trigonal LiMoP2O8 (space group P3) by DFT (PBE) -> unit cell volume (Z = 1) 189.9 Å³
Ge5Si (space group P3m1) by PET-OMat-S (machine-learned potential) -> unit cell volume (Z = 1) 139.4 Å³, volume per atom 23.24 Å³
tetragonal Pb4SnSe5 (space group I4/mmm) by GFN1-xTB (tight binding) -> unit cell volume 504.4 Å³, number of formula units Z 2
IrSnP (space group P21/c) by DFT (r2SCAN) -> unit cell volume 228.5 Å³, number of atoms in the cell 12
orthorhombic MgCdAsCl (space group I2_12_12_1) by r2SCAN+rVV10 -> unit cell volume (Z = 4) 441.3 Å³
monoclinic La2CuAu2 (space group C2/m) by DFT (r2SCAN) -> unit cell volume (20 atoms) 494.2 Å³
trigonal SrMg2S3 (space group P-3m1) by DFT (r2SCAN) -> unit cell volume 124.1 Å³, number of atoms in the cell 6
orthorhombic V4Co2Ni2Si3Ge (space group Fmm2) by SevenNet-l3i5 (machine-learned potential) -> unit cell volume 657.0 Å³, number of formula units Z 4
monoclinic NaVSi2O6 (space group C2/c) by PBE0 -> unit cell volume 428.4 Å³, number of atoms in the cell 40
rhombohedral BaPtGe2 (space group R-3m) by MACE-MPA-0 (machine-learned potential) -> unit cell volume (hexagonal axes) 291.1 Å³, number of atoms in the cell 12
Zr3O2Se3Te (space group Cm) by r2SCAN+D3(BJ) -> unit cell volume (Z = 2) 437.7 Å³, volume per atom 24.31 Å³
In3GaAsSb3 (space group Amm2) by DFT (PBEsol) -> unit cell volume 503.3 Å³, number of formula units Z 2
tetragonal EuSn2Si2 (space group P4_2mc) by PBE+U -> unit cell volume 556.8 Å³, number of atoms in the cell 20
NbWO4 (space group P-421m) by DFT (r2SCAN) -> unit cell volume (Z = 2) 138.5 Å³
Mn2Ga2Ge (space group P-3m1) by DFT (PBEsol) -> unit cell volume 71.92 Å³, number of atoms in the cell 5
Cs2HgSe2 (space group Pbam) by B3LYP -> unit cell volume (10 atoms) 461.3 Å³
Ti2Si2O7 (space group C2/m) by DFT (r2SCAN) (remark: doubtful: it relaxed to a cell whose proportions differ from the given one's by over 8%) -> unit cell volume 242.6 Å³, number of formula units Z 2, volume per atom 11.03 Å³
triclinic (NH4)3RbSn4Cl8F4 (space group P1) by HSEsol -> unit cell volume 576.3 Å³, number of atoms in the cell 32
monoclinic Au2Al2SeTe3 (space group C2) by DFT-LDA -> unit cell volume 445.4 Å³, number of atoms in the cell 16, volume per atom 27.84 Å³
monoclinic MoAs4 (space group C2/c) by DFT (r2SCAN) -> unit cell volume 395.8 Å³, number of formula units Z 4
orthorhombic Ag2GeSiTe4 (space group Fmm2) by DFT (PBEsol) -> unit cell volume 945.6 Å³, number of formula units Z 4, volume per atom 29.55 Å³
monoclinic SnTeS4 (space group P2/m) by rev-vdW-DF2 -> unit cell volume (Z = 1) 142.9 Å³
orthorhombic CdHg3MgSe5 (space group C222_1) by hybrid DFT (HSE06) -> unit cell volume 1150 Å³, number of formula units Z 4
orthorhombic MnFe5GeGa (space group Amm2) by DFT (PBEsol) -> unit cell volume (Z = 2) 182.9 Å³